Formula & Symmetry & Method & Result \\
\hline
GdBi$_{31}$O$_{16}$Se$_{32}$ & P4mm, tetragonal & r²SCAN+rVV10 & cell volume (80 atoms) 1906 Å³ \\
Ti4Pd3Zn2 & P-3m1 & r2SCAN & cell volume 139.1 Å³; number of formula units Z 1 \\
Mn$_2$Co$_3$Ga & P$\bar{3}$m1, trigonal & r2SCAN & cell volume 139.4 Å³; number of formula units Z 2; volume per atom 11.62 Å³ \\
CsRbGa$_2$As$_2$O$_7$ & Imm2, orthorhombic & r2SCAN & cell volume (26 atoms) 502.3 Å³ \\